{"formula": "KScGeS4", "sg": "P21/m, no. 11", "xc": "r2SCAN+rVV10", "magnitude of CQ(Sc) [MHz]": 17.6, "highest-frequency Sc NQR line [MHz]": 3.51, "principal EFG component Vzz at the Ge site [×10²¹ V/m²]": 3.41, "η of the EFG at Ge": 0.55, "magnitude of CQ(Ge) [MHz]": 16.1, "highest-frequency Ge NQR line [MHz]": 2.63}
{"formula": "TiNb2Ir", "sg": "P42/mmc, no. 131", "xc": "r2SCAN", "magnitude of CQ(Nb) [MHz]": 92.4, "highest-frequency Nb NQR line [MHz]": 15.4}
{"formula": "LiTaCl6", "sg": "P-31m, no. 162", "xc": "r2SCAN+rVV10", "magnitude of CQ(Ta) [MHz]": 249, "highest-frequency Ta NQR line [MHz]": 53.4, "principal EFG component Vzz at the Cl site [×10²¹ V/m²]": 7.79, "η of the EFG at Cl": 0.51, "magnitude of CQ(Cl) [MHz]": 15.4, "highest-frequency Cl NQR line [MHz]": 8.03}
{"formula": "NaRuCl6", "sg": "R-3m, no. 166", "xc": "r2SCAN+rVV10", "magnitude of CQ(Ru) [MHz]": 9.85, "highest-frequency Ru NQR line [MHz]": 2.95, "principal EFG component Vzz at the Cl site [×10²¹ V/m²]": 18.8, "η of the EFG at Cl": 0.12, "magnitude of CQ(Cl) [MHz]": 37.2, "highest-frequency Cl NQR line [MHz]": 18.7}
{"formula": "MgNi4Ga8", "sg": "I4/mmm, no. 139", "xc": "r2SCAN", "magnitude of CQ(Ni) [MHz]": 9.88, "highest-frequency Ni NQR line [MHz]": 4.96}
{"formula": "Mg2In2Ga15", "sg": "R-3m, no. 166", "xc": "r2SCAN", "magnitude of CQ(In) [MHz]": 75.2, "highest-frequency In NQR line [MHz]": 12.5}
{"formula": "BaYZn2Ge2", "sg": "P-3m1", "xc": "r2SCAN", "magnitude of CQ(Ge) [MHz]": 7.54, "highest-frequency Ge NQR line [MHz]": 1.26}
{"formula": "Mn3Al2Ge", "sg": "Cmmm", "xc": "r2SCAN", "magnitude of CQ(Ge) [MHz]": 14.1, "highest-frequency Ge NQR line [MHz]": 2.33}
{"formula": "MgZn2Ga", "sg": "P4/mmm, no. 123", "xc": "r2SCAN", "magnitude of CQ(Ga) [MHz]": 9.63, "highest-frequency Ga NQR line [MHz]": 4.82}
{"formula": "Ba2MgGa2P4", "sg": "C2/m, no. 12", "xc": "r2SCAN", "magnitude of CQ(Mg) [MHz]": 14.4, "highest-frequency Mg NQR line [MHz]": 4.33, "principal EFG component Vzz at the Ga site [×10²¹ V/m²]": -5.92, "η of the EFG at Ga": 0.90, "magnitude of CQ(Ga) [MHz]": 24.5, "highest-frequency Ga NQR line [MHz]": 13.8}
{"formula": "TaCuGaAl", "sg": "Pmmm, no. 47", "xc": "r2SCAN", "magnitude of CQ(Cu) [MHz]": 22.8, "highest-frequency Cu NQR line [MHz]": 11.6, "principal EFG component Vzz at the Ga site [×10²¹ V/m²]": 9.16, "η of the EFG at Ga": 0.20, "magnitude of CQ(Ga) [MHz]": 37.9, "highest-frequency Ga NQR line [MHz]": 19.1}
{"formula": "C10H7Br2NO3S", "sg": "P-1, no. 2", "xc": "r2SCAN+rVV10", "magnitude of CQ(S) [MHz]": 30.7, "highest-frequency S NQR line [MHz]": 16.0}
{"formula": "PbGa2Br2Cl2", "sg": "C2/m, no. 12", "xc": "r2SCAN+rVV10", "magnitude of CQ(Cl) [MHz]": 10.6, "highest-frequency Cl NQR line [MHz]": 5.35}
{"formula": "LiCuV4O12", "sg": "C2", "xc": "r2SCAN", "magnitude of CQ(Cu) [MHz]": 2.19, "highest-frequency Cu NQR line [MHz]": 1.14}
{"formula": "LaBiCl6", "sg": "C2/m, no. 12", "xc": "r2SCAN+rVV10", "magnitude of CQ(Bi) [MHz]": 98.8, "highest-frequency Bi NQR line [MHz]": 15.8}
{"formula": "ZnMnSnO4", "sg": "P4122, no. 91", "xc": "r2SCAN+U", "magnitude of CQ(Mn) [MHz]": 13.8, "highest-frequency Mn NQR line [MHz]": 3.75, "principal EFG component Vzz at the Sn site [×10²¹ V/m²]": -4.45, "η of the EFG at Sn": 0.68}
{"formula": "KTl3Cr2O8", "sg": "P-3m1, no. 164", "xc": "r2SCAN", "magnitude of CQ(Cr) [MHz]": 1.55, "highest-frequency Cr NQR line [MHz]": 0.774}
{"formula": "Ca2MgIn5", "sg": "I4/mmm, no. 139", "xc": "r2SCAN", "magnitude of CQ(Mg) [MHz]": 0.675, "highest-frequency Mg NQR line [MHz]": 0.203}
{"formula": "Ag2IF·H2O", "sg": "P21, no. 4", "xc": "r2SCAN+rVV10", "magnitude of CQ(I) [MHz]": 410, "highest-frequency I NQR line [MHz]": 115, "principal EFG component Vzz at the F site [×10²¹ V/m²]": 1.37, "η of the EFG at F": 0.79}
{"formula": "Hg2CdTe2S", "sg": "Cmc21, no. 36", "xc": "r2SCAN+rVV10", "magnitude of CQ(S) [MHz]": 3.14, "highest-frequency S NQR line [MHz]": 1.80}
{"formula": "Zr6CrAl2", "sg": "P-62m", "xc": "r2SCAN", "magnitude of CQ(Al) [MHz]": 11.3, "highest-frequency Al NQR line [MHz]": 3.40}
{"formula": "RbZnSnCl5", "sg": "C2/c", "xc": "r2SCAN+rVV10", "magnitude of CQ(Zn) [MHz]": 4.14, "highest-frequency Zn NQR line [MHz]": 1.14, "principal EFG component Vzz at the Sn site [×10²¹ V/m²]": -10.2, "η of the EFG at Sn": 0.16}
{"formula": "Sr2NpHfS6", "sg": "P21/c, no. 14", "xc": "r2SCAN", "magnitude of CQ(Hf) [MHz]": 379, "highest-frequency Hf NQR line [MHz]": 79.3}
{"formula": "CuScTe2", "sg": "R3m, no. 160", "xc": "r2SCAN+rVV10", "magnitude of CQ(Sc) [MHz]": 8.39, "highest-frequency Sc NQR line [MHz]": 1.80}